Compound; Space group; System; Theory; Work function Φ [eV]
Ho5 Mg24; I-43m; (100)-oriented surface, top layer half a layer of Mg, then Ho; r²SCAN; 3.17
Mg4RhCu; I422; (100) surface, ending in RhCu over 2 Mg; r²SCAN; 4.14